Calculated properties

Within r2SCAN meta-GGA, Mg2FeIrAs2 (space group P-1) is found to have an energy above hull of 216 meV/atom, a cohesive energy of 3.86 eV/atom, a states at Fermi level of 0.43 per eV per atom, an unenhanced Sommerfeld coefficient of 6.12 mJ/(mol K²), a density of 7.38 g/cm³ and a formation energy with spin-orbit coupling of -0.361 eV/atom.
Within r2SCAN meta-GGA, TaPd$_{5}$Zn$_{4}$ (space group #123) is found to have an energy above hull of 18 meV/atom, a cohesive energy of 3.97 eV/atom, a states at Fermi level of 0.34 per eV per atom, an unenhanced Sommerfeld coefficient of 8.0 mJ/(mol K²), a density of 11.28 g/cm³ and a formation energy with spin-orbit coupling of -0.531 eV/atom.
Within PBEsol+DMFT, ScTiAl$_{6}$ (space group #123) is found to have an electronic heat capacity coefficient γ of 6.512 mJ/(mol K²).
Within r2SCAN meta-GGA, TiNbGa (space group #194) is found to have an energy above hull of 0.0 meV/atom, a cohesive energy of 5.12 eV/atom, a states at Fermi level of 0.40 per eV per atom, an unenhanced Sommerfeld coefficient of 2.82 mJ/(mol K²) and a density of 7.17 g/cm³.
Zn-alloyed AuSn (Zn site fraction 5/10 on the Sn sublattice) was studied in r2SCAN meta-GGA, where its volume change on forming from the elements equals 4.51 %, its heat of formation equals -0.167 eV/atom and its energy above competing phases equals 0.040 eV/atom.
Cu$_{6}$AuGa$_{2}$ (space group #71) was studied in r2SCAN meta-GGA, where its energy above hull equals 67 meV/atom, its cohesive energy equals 3.64 eV/atom, its states at Fermi level equals 0.29 per eV per atom, its unenhanced Sommerfeld coefficient equals 6.12 mJ/(mol K²), its density equals 9.85 g/cm³ and its formation energy with spin-orbit coupling equals -0.041 eV/atom.
Within r2SCAN meta-GGA, Ag2Pt3O8 (space group C2/m) is found to have an energy above hull of 50 meV/atom, a cohesive energy of 3.95 eV/atom, a states at Fermi level of 0.22 per eV per atom, an unenhanced Sommerfeld coefficient of 6.6 mJ/(mol K²), a density of 9.12 g/cm³ and a formation energy with spin-orbit coupling of -0.472 eV/atom.
Ta4Fe2N (space group Fd-3m) was studied in r2SCAN meta-GGA, where its energy above hull equals 0.0 meV/atom, its cohesive energy equals 7.09 eV/atom, its states at Fermi level equals 0.42 per eV per atom, its unenhanced Sommerfeld coefficient equals 7.00 mJ/(mol K²), its density equals 14.36 g/cm³ and its formation energy with spin-orbit coupling equals -0.532 eV/atom.
A slab model of the (110) surface of Co$_{4}$Ni (~8 Å thick ({210} of the parent cubic lattice), outermost Co replaced by Cu) was studied in PBEsol+DMFT, where its electronic heat capacity coefficient γ equals 89.55 mJ/(mol K²).
Within r2SCAN meta-GGA, TiCoGa$_{5}$ (space group #123) is found to have an energy above hull of 0.0 meV/atom, a cohesive energy of 3.69 eV/atom, a states at Fermi level of 0.35 per eV per atom, an unenhanced Sommerfeld coefficient of 5.81 mJ/(mol K²) and a density of 7.24 g/cm³.
YPdAu$_{4}$ (space group #160) was studied in r2SCAN meta-GGA, where its energy above hull equals 13 meV/atom, its cohesive energy equals 4.21 eV/atom, its states at Fermi level equals 0.48 per eV per atom, its unenhanced Sommerfeld coefficient equals 6.84 mJ/(mol K²), its density equals 14.36 g/cm³ and its formation energy with spin-orbit coupling equals -0.571 eV/atom.
UCuSn (space group P63/mmc) was studied in r2SCAN meta-GGA, where its energy above hull equals 5 meV/atom, its cohesive energy equals 4.41 eV/atom, its states at Fermi level equals 0.35 per eV per atom, its unenhanced Sommerfeld coefficient equals 2.46 mJ/(mol K²), its density equals 10.24 g/cm³ and its formation energy with spin-orbit coupling equals -0.191 eV/atom. When it is measured, the Sommerfeld coefficient is 53.1 mJ/(mol K²) (CaIn2 type, low-temperature C/T, lowest T or extrapolated to 0 K).
Within r2SCAN meta-GGA, V6CrRu (space group Pm-3) is found to have an energy above hull of 80 meV/atom, a cohesive energy of 4.84 eV/atom, a states at Fermi level of 0.85 per eV per atom, an unenhanced Sommerfeld coefficient of 16.00 mJ/(mol K²) and a density of 7.19 g/cm³.
Within PBEsol+DMFT, VRuCoCd (space group #99) is found to have an electronic heat capacity coefficient γ of 7.176 mJ/(mol K²).
Within PBEsol+DMFT, RuMoS$_{4}$Cl (space group #129) is found to have an electronic heat capacity coefficient γ of 12.733 mJ/(mol K²).
Within r2SCAN meta-GGA, Ti$_{3}$VS$_{6}$ (space group #148) is found to have an energy above hull of 0.0 meV/atom, a cohesive energy of 5.21 eV/atom, a states at Fermi level of 0.44 per eV per atom, an unenhanced Sommerfeld coefficient of 10.4 mJ/(mol K²) and a density of 3.61 g/cm³. Measurements on V0.3333TiS2 (alloy) find a Sommerfeld coefficient of 50 mJ/(mol K²).